## SnAu₂Sc₃ (Cmmm, no. 65)
r2SCAN results
distance to the convex hull: 80 meV atom⁻¹
cohesion energy: 4.45 eV/atom
DOS at the Fermi level: 0.64 per eV per atom
bare electronic specific heat coefficient γ: 9.00 mJ/(mol K²)
mass density: 8.77 g/cm3
spin-orbit-corrected formation energy per atom: -0.769 eV/atom